ZrBeSi (space group P6_3/mmc, no. 194) was studied in r2SCAN, where its mean Bader basin volume V_Bader of Zr equals 14.2 Å^3, its mean Bader basin volume V_Bader of Be equals 3.7 Å^3 and its mean Bader basin volume V_Bader of Si equals 25.6 Å^3. Within r2SCAN, Cs4KF5 (space group I4/m) is found to have a Bader partial charge averaged over Cs sites of 0.89 e, a Bader partial charge averaged over K sites of 0.88 e and a Bader partial charge averaged over F sites of -0.89 e. Within r²SCAN shifted to the HSE06 gap, BaCe2MnN4 (space group Cmcm) is found to have an index of refraction for a-polarized light (589 nm) of 3.53, a refractive index at 589 nm for light polarized along b of 3.64 and a refractive index along the c axis at 589 nm of 3.66. Rh5Sn3 (space group Cmmm) was studied in HSE06, where its N(E) within ~0.4 eV of E_F equals 0.348 states/eV per atom.